Computed values

With r2SCAN+D3(BJ), we obtain for Y$_{2}$SSe$_{2}$ [#160] a unit cell volume (hexagonal axes) of 409.4 Å³ and a number of formula units Z of 3.

Calculations on HfTaGa [#129] with r2SCAN meta-GGA yield a unit cell volume of 111.2 Å³ and a number of atoms in the cell of 6.

With HSE06 hybrid DFT, we obtain for K₂TlInAu₄I₈ [P222] a unit cell volume (Z = 1) of 664.6 Å³ and a volume per atom of 41.53 Å³.

With DFT (PBEsol), we obtain for AuAgIn$_{2}$Te$_{4}$ [#42] a unit cell volume (Z = 4) of 1051 Å³.

Calculations on ScPd$_{2}$Bi [#225] with r2SCAN meta-GGA yield a unit cell volume of 301.0 Å³ and a number of atoms in the cell of 16.

Calculations on ordered PbGe$_{0.5}$Sn$_{0.5}$ [#160] with DFT (PBE) yield a unit cell volume (hexagonal axes, 12 atoms) of 439.6 Å³ and a volume per atom of 36.63 Å³.

Calculations on ZrMo$_{2}$Cr [#10] with DFT (PBE) yield a unit cell volume of 64.68 Å³ and a number of formula units Z of 1.

Calculations on HfTiNbN$_{3}$ [#156] with r2SCAN meta-GGA yield a unit cell volume (6 atoms) of 63.85 Å³ and a volume per atom of 10.64 Å³.

Calculations on 2H-gallium(III) phosphide with DFT (PBE) yield a unit cell volume (Z = 2) of 83.37 Å³.

With r2SCAN meta-GGA, we obtain for SrPbTi$_{2}$O$_{6}$ [#99] a unit cell volume (Z = 1) of 121.3 Å³.

With r2SCAN+rVV10, we obtain for sodium cuprate(III) (NaCuO$_{2}$) [#63] a unit cell volume of 201.0 Å³, a number of formula units Z of 4 and a volume per atom of 12.56 Å³.

Calculations on TiRuCu [#107] with DFT (PBEsol) yield a unit cell volume (6 atoms) of 81.11 Å³.

Calculations on D-type erbium sesquisulfide with PBE0 yield a unit cell volume (30 atoms) of 692.4 Å³.

Calculations on SnSiO$_{4}$ [#31] with DFT (PBE) yield a unit cell volume of 122.8 Å³, a number of formula units Z of 2 and a volume per atom of 10.23 Å³.

Calculations on U$_{2}$Ni$_{2}$In [#127] with DFT (PBEsol) yield a unit cell volume (Z = 2) of 182.2 Å³.

Calculations on osmium (Os) [#194] with BLYP yield a unit cell volume (2 atoms) of 29.80 Å³ and a volume per atom of 14.90 Å³.

Calculations on As3 Cs2 K1 Zn3 [P6₃/mmc, hexagonal] with r2SCAN+rVV10 yield a unit cell volume (Z = 2) of 513.4 Å³.

With r2SCAN meta-GGA, we obtain for GeSi5 [I-4m2] a unit cell volume (Z = 2) of 246.0 Å³.

Calculations on Ag$_{8}$O$_{3}$F [#164] with r2SCAN meta-GGA yield a unit cell volume of 172.7 Å³ and a number of atoms in the cell of 12.

Calculations on Sr$_{2}$NiSbN [#123] with r2SCAN meta-GGA yield a unit cell volume (5 atoms) of 114.5 Å³.

With PET-OMat-S (machine-learned potential), we obtain for CoIrAl$_{2}$ [#51] a unit cell volume (Z = 2) of 105.6 Å³.

Calculations on ordered AlP$_{0.75}$As$_{0.25}$ [#121] with DFT (PBEsol) yield a unit cell volume of 336.7 Å³ and a number of atoms in the cell of 16.

Calculations on CoNi$_{2}$Sb$_{8}$ [#2] with SevenNet-0 (machine-learned potential) yield a unit cell volume of 245.7 Å³ and a number of formula units Z of 1.

Calculations on TaNiSi$_{3}$ [#10] with DFT (PBEsol) yield a unit cell volume of 140.2 Å³ and a number of formula units Z of 2.